DFT results

compound & symmetry & functional & result \\
\hline
Cd2 S3 Zn1 & Cmc2₁ & PET-OMAD-S+D3(BJ) (machine-learned potential) & cell volume V (24 atoms) 529.8 Å³; volume per atom 22.08 Å³ \\
Pd3 Y2 Zn1 & P6₃/mmc & r2SCAN & cell volume V (12 atoms) 222.7 Å³; volume per atom 18.56 Å³ \\
YNbO4 & Cmmm & r2SCAN & unit cell volume (Z = 2) 159.0 Å³ \\
O7 Pb1 Ti3 & P2₁/m & HSE06 & unit cell volume (Z = 2) 266.4 Å³ \\
Ag4 In1 Mg1 & C2/m & r2SCAN & unit cell volume (12 atoms) 218.4 Å³ \\
Rb2 Se3 Zr1 & Cmc2₁ & PBE & volume of the unit cell 864.7 Å³; number of formula units Z 4 \\
O5 Si1 W1 & I4mm & PBE & cell volume 211.1 Å³; number of atoms in the cell 14 \\
Ca1 In1 & I4/mmm & PET-OMat-S (machine-learned potential) & cell volume V (Z = 8) 459.2 Å³ \\
ordered Hf₀.₅Zr₀.₅ & Pmma & r2SCAN & volume of the conventional unit cell (4 atoms) 91.68 Å³ \\
As1 Cs1 Cu1 Rb1 & Pmn2₁ & r2SCAN & unit-cell volume 578.6 Å³; number of atoms in the cell 16 \\
PtRhSi & F-43m & MACE-MPA-0 (machine-learned potential) & cell volume V 180.9 Å³; number of atoms in the cell 12 \\
Al1 As1 Ga3 P3 & R3m & PET-OMAD-S (machine-learned potential) & volume of the unit cell (hexagonal axes) 499.4 Å³; number of formula units Z 3; volume per atom 20.81 Å³ \\
Br2 Cs1 F1 & P4/mmm & r2SCAN+rVV10 & cell volume 128.6 Å³; number of atoms in the cell 4 \\
Mo₂AlC MAX phase & P6₃/mmc & PBEsol & unit cell volume 104.1 Å³; number of atoms in the cell 8 \\
Sc3Ru2Co & Cmmm & PBEsol & volume of the conventional unit cell (12 atoms) 185.4 Å³; volume per atom 15.45 Å³ \\
alpha-KrF2 & I4/mmm & LDA & cell volume (6 atoms) 96.92 Å³ \\